Computed values

- Nb5NiRu6 (space group Immm): r²SCAN convex hull distance ΔE_hull 59 meV atom⁻¹, atomization energy per atom 6.45 eV/atom, Fermi-level density of states 0.68 per eV per atom, unenhanced Sommerfeld coefficient γ 19.2 mJ/(mol K²), density ρ 10.24 g/cc